compound  space group  system  theory  remark  result
NiAs-type CrSe(202̄3) slab  -  -  r2SCAN+rVV10  -  specific surface energy 0.73 J/m^2
monoclinic AgBi(CO₃)₂  C2/c, #15  -  r²SCAN  elastically unstable  ρ_calc 5.52 g/cc
wurtzite ZnSe  -  -  r²SCAN  -  Zn–Se nearest-neighbor distance 2.45 Å
tetragonal YIn(PO₄)₂  I4̄m2, #119  -  r²SCAN  -  maximum thickness-shear-mode (TSM) coupling coefficient k² 0.7 %; maximum clamped-film piezoelectric constant e31,f 0.26 C/m2; highest figure of merit for piezoelectric energy harvesting 0.85 GPa
orthorhombic ZnWO₃F₂  Cmcm, #63  excess electron self-trapped as a small polaron  r²SCAN  -  EST 0.40 eV; level position below the CBM 1.21 eV; lattice distortion energy 0.81 eV; migration barrier 0.04 eV
bixbyite In2O3  Ia-3  Fe on In's site, site 8a at 0 0 0  r2SCAN with HSE06 band edges  -  unpaired-spin count for q = +2 3; unpaired-spin count for q = +1 4; unpaired-spin count for q = 0 5
Ba2Sr2AsPH2  P21/m  -  DD-RSH-CAM with spin-orbit coupling  -  calculated difference between the lowest direct and fundamental band gaps (E_dir − Eg) in DD-RSH-CAM 0.07 eV
trigonal ordered GaSe₀.₅S₀.₅  P3m1, #156  -  BEEF-vdW  -  lowest q = 0 optical phonon frequency ν_opt (minus sign if imaginary) 12.01 1/cm
normal spinel CoGa₂O₄  -  -  r2SCAN+U  -  formation energy per atom -1.96 eV per atom
monoclinic CrP₃O₉  Cc, #9  -  r2SCAN+U+rVV10  -  ρ_calc 3.09 g/cc; E_hull (compound itself excluded from the hull) -34 meV per atom
NbAt4  C2/m  -  r2SCAN+rVV10  -  Nb–At nearest-neighbor distance 2.82 Å
tetragonal Ag₂CdSiS₄  I4̄2m, #121  carriers: holes, per-atom: 0.1  GGA-PBEsol  -  superconducting critical temperature Tc at a hole concentration of 0.1 per atom 3.6 K; superconducting transition temperature from anisotropic theory with 0.1 holes per atom 4.3 K; λep (hole-doped, 0.1 h⁺/atom) 0.70; electron-phonon-coupling-weighted log-average phonon energy at a hole concentration of 0.1 per atom 10.5 meV
orthorhombic CsRbAu₂F₈  Imm2, #44  -  WC  -  calculated band-gap energy 1.99 eV
orthorhombic KNa₂Sn₂I₇  Imm2, #44  -  r2SCAN+rVV10  -  electron occupation of the 3p subshell per potassium atom 6.0; VBM-referenced center of mass of the occupied K 3p partial DOS -14.63 eV; electron occupation of the 5s subshell per tin atom 1.9; VBM-referenced center of mass of the occupied Sn 5s partial DOS -6.12 eV; electron occupation of the 5p subshell per tin atom 1.8; electron occupation of the 5p subshell per iodine atom 5.4
tetragonal CaMgW₂O₈  I4̄, #82  -  r²SCAN  -  ρ_calc 6.478 g/cc; average nearest-neighbor distance ⟨dNN⟩ 1.885 Å; lattice parameter a 5.115 Å; c-axis lattice parameter 10.97 Å; average distance from Ca to its 8 nearest neighbors 2.398 Å; average distance from Mg to its 8 nearest neighbors 2.321 Å
trigonal CaMg₅P₄  P3̄m1, #164  -  vdW-DF3-opt2  -  formation energy per atom -0.86 eV per atom